DFT results

rVV10 run on Ge3Sb2S6 [R3m, rhombohedral] finished: E_f = -0.34 eV/atom
r²SCAN run on Bi2RhMg8 [C2/m, monoclinic] finished: mean Bader charge on magnesium atoms = 1.35 e, mean Bader charge on rhodium atoms = -5.96 e, mean Bader charge on bismuth atoms = -2.41 e
r2SCAN+rVV10 run on melt-quenched amorphous 50.6SiO2–23.5Al2O3–25.9CaO (mol%) (remark: a learned potential made the glass) finished: harmonic lattice specific heat CV at 100 K = 0.268 J g⁻¹ K⁻¹, harmonic lattice specific heat CV at 150 K = 0.426 J g⁻¹ K⁻¹, harmonic lattice specific heat CV at 200 K = 0.556 J g⁻¹ K⁻¹, harmonic lattice specific heat CV at 250 K = 0.663 J g⁻¹ K⁻¹, harmonic lattice specific heat CV at 300 K = 0.749 J g⁻¹ K⁻¹, harmonic lattice specific heat CV at 400 K = 0.874 J g⁻¹ K⁻¹
r²SCAN run on Zn2TaTi3 [Pmmm, orthorhombic] finished: resistivity × MFP, worst axis = 37.2 ×10⁻¹⁶ Ω m²
r²SCAN run on Al2AgMgY4 [R-3m, rhombohedral] finished: Vzz(Mg) = -0.31 ×10²¹ V/m², EFG asymmetry parameter η at the Mg site = 0.00, absolute value of eQV_zz/h at the magnesium nucleus = 1.49 MHz, highest pure quadrupole resonance frequency of magnesium = 0.447 MHz, Vzz(Ag) = 1.83 ×10²¹ V/m², EFG asymmetry parameter η at the Ag site = 0.00
HSE12+SOC run on L12 Ir3V, pressure: 3 GPa finished: calculated band gap = 0.00 eV
r2SCAN+rVV10 with HSE06 band edges run on zinc-blende MgSe [F-43m], Co on Mg's site (remark: further charges may be stable) finished: trap level Et − Ev (+1/0) = 0.47 eV, trap depth Ec − Et (+1/0) = 3.20 eV, trap level Et − Ev (0/-1) = 3.21 eV, trap depth Ec − Et (0/-1) = 0.45 eV
r²SCAN run on TeO3 [P41212, tetragonal], (101)-oriented surface (remark: perhaps lowered by a distortion) finished: E_surf = 0.12 J m-2
r²SCAN run on antiperovskite SnFe3N finished: unsigned on-site spin magnetic moment (Fe, w/ SOC) = 2.12 Bohr magnetons, total spin magnetization with SOC = 6.47 μB per formula unit
r²SCAN run on Y7B3 [Pmmm, orthorhombic] finished: maximum local moment m_max = 0.24 Bohr magnetons, Js = 0.00 T, abs(P(EF)) = 2 %
r²SCAN run on Cu3Ba2 [R-3m, rhombohedral] finished: interband ε2 at 3 eV = 9.4, interband ε2 at 5 eV = 3.0
r2SCAN+rVV10 run on Ba3SiS5 [Pnma], at 300 K finished: upper cut-off frequency enclosing 50% of the integrated spectral thermal conductivity κ(ω) = 33 cm^-1, upper cut-off frequency enclosing 90% of the integrated spectral thermal conductivity κ(ω) = 86 cm^-1
r²SCAN run on Gd4GeO8 [Pnma, orthorhombic] finished: net magnetic moment μ = 0.00 Bohr magnetons per atom
MACE-MPA-0+D3(BJ) (machine-learned potential) run on CdZn4S2Te3 [R3m], -1.6% biaxial strain in the (10-10) plane finished: lowest ω_opt(Γ) (< 0 if imaginary) = 22.46 cm^-1
r2SCAN+D3(BJ) run on ordered Ga0.5Al0.5BP2 [Cm, monoclinic], neutral V_B defect (site 1 of 2), supercell size: 32 atoms (remark: doubtful) finished: net magnetic moment of the simulation cell (spin only) = 0.475 Bohr magnetons, maximum site-projected spin moment = 0.228 Bohr magnetons
r2SCAN+rVV10 run on Ca2Ta2O7 [Fd-3m], Ag substituting for Ca, 1 in 8 finished: net magnetic moment of the simulation cell (spin only) = 1 Bohr magnetons, maximum site-projected spin moment = 0.406 Bohr magnetons